Calculated properties

AgCu5 [Pmmm] by HSE06 => cell volume V 77.98 Å³, number of atoms in the cell 6, volume per atom 13.00 Å³
Y2InGaSe6 [P-6m2] by MACE-MPA-0+D3(BJ) (machine-learned potential) => volume of the conventional unit cell 271.9 Å³, number of formula units Z 1
Ga5AsSb4 [R3m] by WC => unit cell volume (hexagonal axes) 838.8 Å³, number of atoms in the cell 30, volume per atom 27.96 Å³
CsRbNa4AsP [C2] by PBEsol => volume of the unit cell 996.8 Å³, number of atoms in the cell 32